When HfZr3Sn2C2 (hafnium zirconium tin carbide) (space group P3m1, trigonal) is calculated with r²SCAN, the DOS at EF is 0.39 per eV per atom.
We ran r²SCAN on intermetallic NiRhZn (space group P-3m1, trigonal) and found that its DOS at EF is 0.41 per eV per atom.
When intermetallic RhAu2Sn4 (space group C2/m, monoclinic) is calculated with r²SCAN, the DOS at EF is 0.36 per eV per atom.
We ran r²SCAN on intermetallic MgAg2Zn2 (space group C2/m, monoclinic) and found that its DOS at EF is 0.24 per eV per atom.
When CaGaSi (calcium gallium silicide) (space group P-6m2, hexagonal) is calculated with r²SCAN, the DOS at EF is 0.29 per eV per atom.
When Fe6Si (iron silicide) (space group R-3m, rhombohedral) is calculated with r²SCAN, the DOS at EF is 0.64 per eV per atom.
We ran r²SCAN on MgTi4S8 (magnesium titanium sulfide) (space group R-3m, rhombohedral) and found that its DOS at EF is 0.40 per eV per atom.
We ran r²SCAN on intermetallic La3In5 (space group Cmcm, orthorhombic) and found that its DOS at EF is 0.63 per eV per atom.